Computed values

Crystal & Symmetry & Method & Result \\
\hline
YReIr$_{2}$Si$_{2}$ & Cmmm, orthorhombic & PET-OMat-S (machine-learned potential) & volume of the conventional unit cell (Z = 2) 199.3 Å³ \\
In2Al4Se5S & Cm & PET-OMat-S+D3(BJ) (machine-learned potential) & unit-cell volume (24 atoms) 618.0 Å³; volume per atom 25.75 Å³ \\